Simulation summary

Calculations on the (010) surface plane of Rb4Zr6CCl18 (C2/m) (outermost layer Cl, subsurface 2 Cl) with r2SCAN+rVV10 yield a mean of the two principal surface stresses (tension positive) of 0.1 N/m. With r2SCAN, we obtain for the (100) surface plane of η-Ta2N3 (Pnma) (outermost layer N, subsurface Ta and N) a mean of the two principal surface stresses (tension positive) of -1.0 N/m. Calculations on the (010) surface plane of Y2NiAlO6 (P21/c) (outermost layer O, subsurface O and Y) with r2SCAN+U yield a mean of the two principal surface stresses (tension positive) of 0.2 N/m. With r2SCAN, we obtain for the (100) surface plane of Nb3P (I-4) (outermost layer Nb, subsurface P and Nb) a mean of the two principal surface stresses (tension positive) of 3.6 N/m. Calculations on the (0001) surface plane of La5Sb3 (P63/mcm) (outermost layer half a plane of La, subsurface La3Sb3) with r2SCAN+rVV10 yield a mean of the two principal surface stresses (tension positive) of 0.9 N/m. With r2SCAN, we obtain for the (110) surface plane of Cu3Au-type Pt3Zn (outermost layer half a plane of PtZn, subsurface 2 Pt) a mean of the two principal surface stresses (tension positive) of 2.0 N/m. With r2SCAN, we obtain for the (100) surface plane of ZrSnTe (P4/nmm) (outermost layer half a plane of ZrSnTe, subsurface ZrSnTe) a mean of the two principal surface stresses (tension positive) of 1.2 N/m. Calculations on the (103) surface plane of BaMg2Ge2 (I4/mmm) (outermost layer Mg, subsurface Ge) with r2SCAN yield a mean of the two principal surface stresses (tension positive) of 1.0 N/m. Calculations on the (10-10) surface plane of Li3HoSb2 (P-3m1) (outermost layer Li (out of LiSb), subsurface Sb (out of LiSb) and LiHo) with r2SCAN yield a mean of the two principal surface stresses (tension positive) of 0.7 N/m. Calculations on the (112) surface plane of CrNi2Ir (I-4m2) (outermost layer CrNi2Ir, subsurface CrNi2Ir) with r2SCAN yield a mean of the two principal surface stresses (tension positive) of 1.7 N/m. Calculations on the (0001) surface plane of ordered Ba0.5Ca0.5As (P-6m2) (outermost layer half a plane of Ba, subsurface As) with r2SCAN+rVV10 (remark: The ionisation energy lies outside the usual range, so it may be wrong) yield a mean of the two principal surface stresses (tension positive) of -0.1 N/m. With r2SCAN, we obtain for the (010) surface plane of La3Ni4Ga2 (C2/m) (outermost layer La3Ni4Ga2, subsurface La3Ni4Ga2) a mean of the two principal surface stresses (tension positive) of 2.0 N/m. Calculations on the (110) surface plane of Co4Pt (I4/m) (outermost layer Co, subsurface Co and Pt) with r2SCAN yield a mean of the two principal surface stresses (tension positive) of -0.3 N/m. Calculations on the (10-10) surface plane of SrCa8Sb6 (R-3) (outermost layer SrCa8Sb6, subsurface SrCa8Sb6) with r2SCAN+rVV10 yield a mean of the two principal surface stresses (tension positive) of 0.8 N/m. Calculations on the (001) surface plane of Ba3IrO6 (C2/m) (outermost layer half a plane of Ba, subsurface O) with r2SCAN yield a mean of the two principal surface stresses (tension positive) of 1.6 N/m. Calculations on the (10-1) surface plane of Sc6Bi5Te (C2/m) (outermost layer Sc6Bi5Te, subsurface Sc6Bi5Te) with r2SCAN+rVV10 yield a mean of the two principal surface stresses (tension positive) of 1.5 N/m. Calculations on the (100) surface of SrSbF5 (Pbcm) (ending in 2 F over Sb) with r2SCAN yield a mean of the two principal surface stresses (tension positive) of 0.7 N/m. Calculations on the (20-1) surface of Sr2Ti6O13 (C2/m) (ending in O over O and Sr) with r2SCAN+U yield a mean of the two principal surface stresses (tension positive) of 0.1 N/m. With r2SCAN+rVV10, we obtain for the (10-12) surface plane of SrMg2Sb2 (P-3m1) (outermost layer half a plane of Sr, subsurface Mg) a mean of the two principal surface stresses (tension positive) of 0.1 N/m. Calculations on the (100) surface plane of Ba3InP3 (Pnma) (outermost layer P, subsurface Ba) with r2SCAN+rVV10 yield a mean of the two principal surface stresses (tension positive) of 0.5 N/m. Calculations on the (001) surface of Pt5P2 (C2/c) (ending in Pt over Pt and P) with r2SCAN yield a mean of the two principal surface stresses (tension positive) of 0.6 N/m. With r2SCAN+rVV10, we obtain for the (10-14) surface plane of NaDySe2 (R-3m) (outermost layer NaDySe2, subsurface NaDySe2) (remark: 4f levels left out) a mean of the two principal surface stresses (tension positive) of 0.6 N/m. Calculations on the (110) surface of CuZr2S4 (Fd-3m) (ending in half a plane of ZrS2 over CuZrS2) with r2SCAN yield a mean of the two principal surface stresses (tension positive) of -0.8 N/m. With r2SCAN, we obtain for the (-131) surface of Nd2Mn3Sb4S12 (P-1) (ending in S over NdSb) (remark: 4f levels left out) a mean of the two principal surface stresses (tension positive) of 0.4 N/m. With r2SCAN, we obtain for the (100) surface plane of LaPd2Al2 (P4/nmm) (outermost layer LaPd2Al2, subsurface LaPd2Al2) a mean of the two principal surface stresses (tension positive) of 0.7 N/m. With r2SCAN, we obtain for the (100) surface plane of orthorhombic FeB4 (outermost layer half a plane of B, subsurface B) a mean of the two principal surface stresses (tension positive) of 1.3 N/m. With r2SCAN, we obtain for the (110) surface plane of LaCr4Al8 (I4/mmm) (outermost layer half a plane of LaCr2, subsurface 2 Al) a mean of the two principal surface stresses (tension positive) of 0.6 N/m. Calculations on the (100) surface plane of BaGe5 (Imma) (outermost layer BaGe5, subsurface BaGe5) with r2SCAN yield a mean of the two principal surface stresses (tension positive) of -0.1 N/m. Calculations on the (110) surface of Cu2HgSiSe4 (Pmn21) (ending in HgSe over CuSe) with r2SCAN yield a mean of the two principal surface stresses (tension positive) of -0.3 N/m. With r2SCAN+rVV10, we obtain for the (001) surface plane of Sr2SnGeTe4 (P2/m) (outermost layer half a plane of SnGe, subsurface 2 Te) a mean of the two principal surface stresses (tension positive) of 0.0 N/m. Calculations on the (101) surface of Sr3YMg4 (P4/mmm) (ending in half a plane of Y over Mg) with r2SCAN yield a mean of the two principal surface stresses (tension positive) of 0.7 N/m. With r2SCAN, we obtain for the (10-14) surface plane of CaAg4Sb2 (R-3m) (outermost layer Ag, subsurface Ag and Sb) a mean of the two principal surface stresses (tension positive) of 0.6 N/m.